When the a-Sn<sub>0.8</sub>Dy<sub>0.2</sub>O<sub>1.9</sub>/GaN insulator-semiconductor interface is calculated with r2SCAN with hybrid band edges (remark: a learned potential made the glass; 4f levels left out), the hole barrier is 1.163 eV.

When Y<sub>4</sub>Sb<sub>3</sub>Te in No. 47 is calculated with r2SCAN+rVV10, the elastic constant (C11) is 119 GPa, the elastic constant (C12) is 18.0 GPa, the elastic constant (C13) is 62.6 GPa, the elastic constant (C22) is 166 GPa, the elastic constant (C23) is 17.9 GPa and the elastic constant (C33) is 118 GPa.

We ran PBEsol+SOC on Ni4GeSi in P4/mmm and found that its density of states within about 0.2 eV of the Fermi level is 0.399 states/eV per atom.

When Sc<sub>4</sub>SbTeSe<sub>2</sub> in No. 10 is calculated with r2SCAN meta-GGA, the reflectance (450 nm) is 31 %, the reflectance (550 nm) is 29 %, the reflectance (633 nm) is 33 % and the reflectance (650 nm) is 34 %.

When GaB2P2Sb in P3m1 (at 10 GPa) is calculated with r2SCAN meta-GGA (remark: without LO-TO splitting), the highest zone-center phonon frequency is 792 cm⁻¹.

When CH5ClNO3PZn in P21/c is calculated with r2SCAN+rVV10, the electron mass within layers is 0.76 m_e, the electron density of states mass is 0.72 m_e, the effective density of conduction states at 300 K is 1.5e+19 per cm³, the distance to the next conduction band is 0.45 eV, the hole mass is 9.6 m_e and the hole mass within layers is 6.8 m_e.

When CdMn(CO3)2 in R-3 is calculated with HSE06 hybrid DFT, the computed least direct gap is 4.56 eV.

When TbRu2P2 in I4/mmm is calculated with r2SCAN meta-GGA, the resistivity times mean free path along worst axis is 19.8 ×10⁻¹⁶ Ω m².

When Pb6SnTe7 in R-3m is calculated with PET-MAD-S 1.6 (machine-learned potential), the lowest optical phonon at the zone centre (negative if imaginary) is 21.99 cm⁻¹.

We ran r2SCAN meta-GGA on BaPdCuGa in No. 160 (ε<sub>biax</sub> = +3% in the (0001) plane, all other strains zero) and found that its density of states within about 0.2 eV of the Fermi level is 0.564 states/eV per atom, its mean Fermi velocity is 5.349 10⁵ m/s, its energy relative to the unstrained cell is 21.31 meV/atom and its mean in-plane stress, positive in tension is 4.634 GPa.

When Sr<sub>2</sub>NiAu in No. 38 is calculated with r2SCAN meta-GGA, the shear modulus is 20.4 GPa, the Young's modulus is 51.9 GPa, the Poisson ratio is 0.27, the density is 6.46 g/cm³, the hydrostatic bulk modulus is 38.2 GPa and the universal anisotropy index is 0.24.

When CsMnIO<sub>6</sub> in No. 149 is calculated with r2SCAN meta-GGA, the hole mass (in the ab plane) is 34 m_e.

When SbS<sub>2</sub> in No. 4 is calculated with r2SCAN+rVV10, the electron density of states mass is 1.1 m_e, the effective density of conduction states at 300 K is 2.7e+19 per cm³, the distance to the next conduction band is 0.06 eV, the hole mass is 0.77 m_e, the hole density of states mass is 1.2 m_e and the effective density of valence states at 300 K is 3.4e+19 per cm³.

When CaSc4Ag5 in P4/mmm is calculated with r2SCAN meta-GGA, the field gradient Vzz (Ca) is -2.07 ×10²¹ V/m², the field gradient's asymmetry (Ca) is 0.00, the quadrupole coupling size (Ca) is 2.04 MHz and the highest NQR line (Ca) is 0.437 MHz.

When Sr<sub>2</sub>CuF<sub>6</sub> in No. 64 (at a temperature of 300 K) is calculated with r2SCAN meta-GGA, the median free path (heat carriers) is 14 nm, the median speed (heat carriers) is 2.4 km/s and the median lifetime (heat carriers) is 4.8 ps.

When a hexagonal Ti<sub>2</sub>AlN(0001)/trigonal BaMg<sub>2</sub>As<sub>2</sub>(0001) stack is calculated with r2SCAN+rVV10, the shortest distance across is 2.66 Å and the interface dipole is 2.13 eV.

We ran r2SCAN meta-GGA on SmMoO<sub>4</sub>F in No. 14 (at a temperature of 600 K) and found that its frequency below which heat is carried (50%) is 46 cm-1 and its frequency below which heat is carried (90%) is 771 cm-1.

When Hf<sub>2</sub>NbGe in No. 123 is calculated with DFT (PBEsol), the lowest optical phonon at the zone centre (negative if imaginary) is 100.8 cm⁻¹, the resistivity from phonons at 300 K (in the basal plane) is 25.89 μΩ cm, the resistivity from phonons at 300 K (along c) is 45.91 μΩ cm, the electron-phonon coupling constant λ is 0.520 and the electrons' mean free path at 300 K is 4.384 nm.

We ran DFT (PBEsol) on Mg3In2S6 in R3 and found that its bulk modulus is 34 GPa.

When LaRhSi in No. 198 is calculated with r2SCAN meta-GGA, the unscreened plasma energy of free electrons is 2.23 eV, the lowest plasmon is 13.73 eV, the plasmonic quality −ε1/ε2 at 633 nm is 0.11, the sunlight absorbed by an opaque piece is 45 %, the daylight through a 10 nm film is 26 % and the mean interband ε2 from 800 to 2500 nm is 34.

We ran r2SCAN+U on Sr<sub>2</sub>FeSbO<sub>6</sub> in No. 12 and found that its gap slope with pressure is 8.5 meV/GPa, its computed gap slope with log volume is -1.41 eV, its computed least direct gap slope with log volume is 0.05 eV, its log moment slope with log volume is 0.01 and its hydrostatic bulk modulus is 166 GPa.

We ran r2SCAN+U on double perovskite La<sub>2</sub>ZnMnO<sub>6</sub> (at a temperature of 600 K) and found that its median free path (heat carriers) is 11 nm, its median speed (heat carriers) is 2.8 km/s and its median lifetime (heat carriers) is 3.7 ps.

When YS on a Si(100) substrate is calculated with r2SCAN with HSE06 band edges (remark: this method failed its lab check), the electron barrier is 0.75 eV and the hole barrier is 0.36 eV.

We ran r2SCAN with HSE06 band edges on the Mn<sub>Al</sub> defect in Al<sub>5</sub>As<sub>3</sub>S<sub>3</sub> in No. 25 (Wyck. 2h, x/a = 0.5, y/b = 0.18, z/c = 0.5) and found that its emission width at 300 K (electron capture at charge 0) is 0.27 eV.

When the S<sub>Zn</sub> defect in HgZn<sub>2</sub>S<sub>3</sub> in No. 43 (site at 0 0 1.0, multiplicity 8, Wyckoff letter a) is calculated with r2SCAN with HSE06 band edges, the transition level above valence band (-1/-2) is 1.63 eV and the transition level below conduction band (-1/-2) is 0.48 eV.

When Pnma SnS(100) on C2/m As2Te3(001) is calculated with r2SCAN+rVV10, the work of separation is 0.36 J/m², the shortest distance across is 3.30 Å and the interface dipole is -0.21 eV.

When Rh<sub>6</sub>Sn<sub>3</sub>B<sub>2</sub>Bi<sub>2</sub> in No. 189 is calculated with r2SCAN meta-GGA, the bulk modulus is 151 GPa.

We ran r2SCAN+rVV10 on RbCaCdCl<sub>5</sub> in No. 15 and found that its formation energy is -2.1 eV per atom.

We ran r2SCAN meta-GGA on TmIr3B2 in P6/mmm and found that its colour CIELAB (L*) is 80, its colour CIELAB (a*) is -3, its colour CIELAB (b*) is 9 and its colour CIELAB (C*) is 9.

We ran r2SCAN meta-GGA on Ag2AuF8 in C2/m and found that its interband ε2 (3 eV) is 1.4 and its interband ε2 (5 eV) is 0.68.

We ran r2SCAN meta-GGA on ScZr<sub>2</sub>Ru<sub>4</sub>Al in No. 166 and found that its states at the Fermi level is 0.46 per eV per atom.

When BaBi<sub>6</sub>O<sub>4</sub>(PO<sub>4</sub>)<sub>4</sub> in No. 2 is calculated with r2SCAN meta-GGA, the bulk over shear modulus is 1.76, the longitudinal sound speed is 3.98 km/s, the transverse sound speed is 2.26 km/s, the mean sound speed is 2.52 km/s, the Debye temperature is 311 K and the minimum lattice thermal conductivity is 0.81 W/(m K).